orthorhombic B5Bi3O12 (Pnma, no. 62), hydrogen at an interstitial site, under the most favorable growth conditions for the defect
functional: r2SCAN+rVV10 with HSE06 band edges
formation energy with Fermi level in mid gap: 0.47 eV

BiIrS (P213), Cl on S's site, in the growth that favours it most
functional: r2SCAN with HSE06 band edges
remark: further charges may be stable
formation energy with Fermi level in mid gap: 1.39 eV

distorted antiperovskite AsCa3N, lanthanum substituting for calcium, Wyckoff 4c, x = 0.01, y = 0.25, z = 0.04, in the chemical potential limit that most favors the defect
functional: r2SCAN with HSE06 band edges
remark: further charges may be stable
formation energy with Fermi level in mid gap: -0.30 eV

trigonal Ca2O3Sr (P-3m1, no. 164), nickel substituting for calcium, under the most favorable growth conditions for the defect
functional: r2SCAN with HSE06 band edges
formation energy with Fermi level in mid gap: 1.23 eV